{"compound": "tetragonal Zr₂Si", "space_group": "I4/mcm, no. 140", "method": "DFT-r2SCAN", "r2SCAN resistivity of a square wire of width 8 nm at 300 K [μΩ·cm]": 20.0}